With DFT-r2SCAN, we obtain for rhombohedral ordered Mg0.5Zn0.5O [R-3m] a volume of the conventional unit cell (hexagonal axes) of 113.9 Å³, a number of atoms in the cell of 12 and a volume per atom of 9.496 Å³.

Calculations on hexagonal Ta2RuAl3 [P6_3/mmc] with mBEEF yield a volume of the conventional unit cell (Z = 2) of 179.6 Å³.

Calculations on Al6As5Sb [P-4m2] with TM yield a unit cell volume (12 atoms) of 283.2 Å³.

With DFT-r2SCAN, we obtain for rhombohedral In2O3 [R3m] a cell volume (hexagonal axes) of 201.4 Å³, a number of formula units Z of 3 and a volume per atom of 13.42 Å³.

Calculations on Ti8Al5Ga [Immm] with DFT-HSE06 yield a unit cell volume (28 atoms) of 446.9 Å³ and a volume per atom of 15.96 Å³.

Calculations on In8AlGaP6Sb4 [C2] with PET-OMAD-S+D3(BJ) (machine-learned potential) yield a volume of the unit cell (40 atoms) of 1072 Å³.

With Stillinger-Weber (force field), we obtain for orthorhombic CdHgSeTe [Pmm2] a volume of the conventional unit cell (4 atoms) of 123.1 Å³.

Calculations on tetragonal Ba2HfO4 [I4/mmm] with DFT-HSE06 yield a volume of the unit cell of 233.4 Å³, a number of formula units Z of 2 and a volume per atom of 16.67 Å³.

Calculations on hexagonal AgF [P6_3/mmc] with DFT-HSE06 (remark: doubtful: it relaxed to a cell whose proportions differ from the given one's by over 8%) yield a unit-cell volume of 60.85 Å³ and a number of atoms in the cell of 4.

Calculations on trigonal BaCaAg2As2 [P-3m1] with DFT-PBEsol yield a unit cell volume of 144.3 Å³, a number of atoms in the cell of 6 and a volume per atom of 24.05 Å³.

With PET-MAD-S 1.6 (machine-learned potential), we obtain for orthorhombic Li3SnC2 [Imm2] a unit cell volume (24 atoms) of 408.1 Å³.

Calculations on rhombohedral ScTlS2 [R-3m] with DFT-r2SCAN yield a cell volume (hexagonal axes, 12 atoms) of 279.8 Å³.

With DFT-r2SCAN, we obtain for orthorhombic ZnFeSnO4 [Imma] a unit cell volume (Z = 4) of 328.2 Å³ and a volume per atom of 11.72 Å³.

With DFT (LDA), we obtain for L12 TiPd3 a unit cell volume (4 atoms) of 56.47 Å³.

Calculations on rhombohedral PdNi2Si4 [R-3m] with DFT-r2SCAN yield a unit cell volume (hexagonal axes, Z = 3) of 284.6 Å³.

With DFT-r2SCAN, we obtain for monoclinic Sc5HfN4 [C2/m] a unit cell volume (20 atoms) of 279.0 Å³.